Task: estimate the r²SCAN+rVV10 with HSE06 band edges result for a film of Pd(111) on CaGa4O7(100) (remark: this method failed a lab check: a barrier's change between two metals on one substrate).
Answer: electron Schottky barrier 2.03 eV and hole Schottky barrier 2.45 eV

Q: What does r²SCAN+rVV10 with HSE06 band edges give for monolayer MoS2 on Y(0001) (remark: this method failed a lab check: a barrier's change between two contacts, against spectra)?
A: The electron Schottky barrier is 0.536 eV and the hole Schottky barrier is 1.54 eV.

Task: estimate the r²SCAN+rVV10 with HSE06 band edges result for a film of NdMg2(111) on CaCN2(11-20) (remark: this method failed a lab check: a barrier's change between two metals on one substrate; 4f levels left out).
Answer: electron Schottky barrier 1.60 eV and hole Schottky barrier 3.25 eV

Q: What does r²SCAN+rVV10 with HSE06 band edges give for a film of TbHg(110) on In2O3(110) (remark: this method failed a lab check: a barrier's change between two metals on one substrate; 4f levels left out)?
A: The electron Schottky barrier is -0.359 eV and the hole Schottky barrier is 2.96 eV.

Task: estimate the r²SCAN with HSE06 band edges result for ScAs/ZnSe(110) (remark: this method failed a lab check: a barrier's change between two contacts on one III–V crystal; this method failed a lab check: a barrier's change between two nitrides or other such compounds on Si or Ge).
Answer: electron Schottky barrier 0.68 eV and hole Schottky barrier 1.61 eV

Task: estimate the r²SCAN with HSE06 band edges result for Zr/InGaAs2(001) (remark: this method failed a lab check: a barrier's change between two contacts on one III–V crystal; this method failed a lab check: a barrier's change between two nitrides or other such compounds on Si or Ge).
Answer: electron Schottky barrier -0.16 eV and hole Schottky barrier 0.67 eV

Task: estimate the r²SCAN with HSE06 band edges result for CuAl/O-terminated diamond(110) (remark: this method failed its lab check).
Answer: electron Schottky barrier 3.19 eV and hole Schottky barrier 2.11 eV

Q: What does r²SCAN with HSE06 band edges give for RhSn2/GaN(0001) (remark: this method failed its lab check)?
A: The electron Schottky barrier is 0.65 eV and the hole Schottky barrier is 2.51 eV.